{"formula": "Ba4 Mg3 Si4 Sr1", "sg": "No. 6", "xc": "DFT (r2SCAN)", "remark": "doubtful: the gap is so narrow that the bands may be inverted", "effective mass of electrons [m0]": 0.40}
{"formula": "stibiocolumbite (NbSbO4)", "xc": "DFT (r2SCAN)", "effective mass of electrons [m0]": 4.40}